DFT results

- C₁₀H₁₂P₂O₄ [P1̄], at 1 gigapascals: DFT-LDA electron effective mass m* 1.50 m_0
- LaInCaTe₃ [Cmcm]: GGA-PBEsol electron effective mass m* 0.30 m_0
- BaPaTaS₆ [P3̄1c]: r²SCAN+rVV10 electron effective mass m* 7.00 m_0
- Mg2Zn3S2Se3 [Imm2]: GGA-PBEsol electron effective mass m* 0.16 m_0
- ZrSn₂S₃Se₃ [R3]: OFR2 electron effective mass m* 0.56 m_0
- InGaAl₈As₄P₆ [Pm], (001) biaxial strain, ε = -0.75%: TASK (remark: doubtful) electron effective mass m* 0.33 m_0
- InGeS₃ [P3̄1m]: PBEsol+D3(BJ) electron effective mass m* 0.16 m_0
- SrMgTe₂ [R3̄m]: r²SCAN+rVV10 electron effective mass m* 0.40 m_0
- Fr(O₂)₄ [Immm]: r²SCAN electron effective mass m* 3.80 m_0
- BaCr₂AsO₁₀ [P1̄]: r²SCAN electron effective mass m* 14.00 m_0
- Nb₂Ru₃Sn₂ [R3m]: r²SCAN (remark: doubtful: the gap is so narrow that the bands may be inverted) electron effective mass m* 0.27 m_0
- SnSc₄Te₇ [P3̄m1]: OFR2 electron effective mass m* 0.75 m_0